Calculations on a neutral C vacancy in YNi2B2C in I4/mmm (C-rich) with r2SCAN yield a unrelaxed formation energy of 1.03 eV and a change of net moment of 0.0 μB. Calculations on tetragonal Bi4CrSbTi10 in I422, No. 97 with r2SCAN yield a sizes of spin moments (with spin-orbit coupling, Cr) of 2.53 μB. With r²SCAN with HSE06 band edges, we obtain for the molybdenum vacancy in double perovskite CaMoO6Sr2 (optimal growth conditions for forming the defect) a formation energy with Fermi level in mid gap of 6.91 eV. With r2SCAN, we obtain for orthorhombic RuSiTm in Pnma, No. 62 a colour CIELAB (L*) of 74, a colour CIELAB (a*) of 1, a colour CIELAB (b*) of 2 and a colour CIELAB (C*) of 3. With PET-MAD-S 1.6+D3(BJ) (machine-learned potential), we obtain for monoclinic AuPS2 in Pm, No. 6 (+2% biaxial strain parallel to (100), zero out-of-plane strain) a lowest optical phonon at the zone centre (negative if imaginary) of 91.96 cm⁻¹. Calculations on CsSeCN in Pnma with r²SCAN+rVV10 yield a rms displacement at 298 K (Cs, a) of 0.191 Å, a rms displacement at 298 K (Cs, b) of 0.165 Å, a rms displacement at 298 K (Cs, c) of 0.183 Å, a rms displacement at 298 K (C, a) of 0.176 Å, a rms displacement at 298 K (C, b) of 0.161 Å and a rms displacement at 298 K (C, c) of 0.167 Å. With r2SCAN, we obtain for KAgSO4 in P31c a computed band gap of 3.10 eV. With r2SCAN, we obtain for the neutral germanium vacancy in tetragonal ordered HgGe0.5Si0.5P2 in I-4, No. 82 (Ge-rich limit) (remark: ends as P on Ge's site beside a vacancy of P) a defect formation energy of 2.10 eV. Calculations on tetragonal Fe3Hf2Zr in P4/mmm, No. 123 with r²SCAN+SOC yield a magnetic anisotropy constant of 2.17 MJ/m³ and a magnetic anisotropy energy of 0.42 meV per magnetic atom. With r2SCAN, we obtain for CuNi2S4 in Fd-3m a net moment of 0.14 μB per atom. With r²SCAN+U+rVV10, we obtain for the (01-12) surface plane of trigonal K3O8V3 in P-3m1, No. 164 a surface energy of 0.64 J/m². With r2SCAN, we obtain for tetragonal Ca4Sr5 in I4/mmm, No. 139 a hydrostatic bulk modulus of 14.1 GPa. Calculations on tetragonal MoO2 (100) on top of Cr2O3 (01-12) with r²SCAN+rVV10 (remark: this method failed a lab check: work of separation) yield a work of separation of 2.43 J/m². Calculations on monoclinic Mg2N3Nb in P2_1/c, No. 14 with HSE06 yield a computed band gap of 2.22 eV. With r2SCAN, we obtain for trigonal Hf2N3Y in P-3m1, No. 164 a states at the Fermi level of 0.25 per eV per atom. Calculations on triclinic C18H15NO3 in P-1, No. 2 with r²SCAN+rVV10 yield an electron density of states mass of 3.2 m_e, an effective density of conduction states at 300 K of 1.4e+20 per cm³, a distance to the next conduction band of 0.15 eV, a hole mass of 5.2 m_e, a hole density of states mass of 5.0 m_e and an effective density of valence states at 300 K of 2.8e+20 per cm³.